DFT results

formula  space group  functional  remark  result
TiN (001)/LaOCl (001) (matlockite type) interface  -  r²SCAN+rVV10 with HSE06 band edges  -  Schottky barrier Φ$_n$ 0.56 eV
LuSF  P4/nmm, #129  GAM  without LO-TO splitting  ω$_{max}$(Γ) 358 1/cm
TiSbS$_2$  C2/c, #15  r2SCAN  -  orbital-resolved DOS at E$_F$ for Ti 3d (eV⁻¹ per Ti atom) 1.18; orbital-resolved DOS at E$_F$ for Sb 5s (eV⁻¹ per Sb atom) 0.045; orbital-resolved DOS at E$_F$ for Sb 5p (eV⁻¹ per Sb atom) 0.46; orbital-resolved DOS at E$_F$ for S 3p (eV⁻¹ per S atom) 0.11
SrPaMoO$_6$  P-31c, #163  r2SCAN  -  Mo-site μ$_{spin}$ magnitude (incl. SOC) 0.50 Bohr magnetons; net spin magnetisation including spin-orbit coupling 0.99 μB per formula unit